Task: estimate the r2SCAN result for Li16Cu5Ge5Te3 in R3m, No. 160 (wavelength: 633, thickness: 10).
Answer: minimum plasma frequency over polarization directions 0.25 eV, intermediate-to-maximum principal plasma frequency ratio 1, spectral width of the transparent region above the lowest plasmon frequency 0.24 eV, 633 nm reflectivity 37 %, −Re(ε)/Im(ε) at a wavelength of 633 nm 0.60 and perceptual lightness L* 42

Q: What does r2SCAN give for NiAlSi in F-43m, No. 216?
A: The minimum plasma frequency over polarization directions is 7.36 eV, the intermediate-to-maximum principal plasma frequency ratio is 1, the flat-surface absorptance averaged over the solar spectrum is 34 %, the luminous transmittance in daylight (10 nm film) is 68 %, the −Re(ε)/Im(ε) at a wavelength of 633 nm is 0.68 and the 633 nm reflectivity is 39 %.

Task: estimate the r2SCAN result for Be12GeB6 in P1, No. 1.
Answer: minimum plasma frequency over polarization directions 4.85 eV, intermediate-to-maximum principal plasma frequency ratio 0.95, flat-surface absorptance averaged over the solar spectrum 44 %, luminous transmittance in daylight (10 nm film) 85 %, −Re(ε)/Im(ε) at a wavelength of 633 nm 1.57 and 633 nm reflectivity 64 %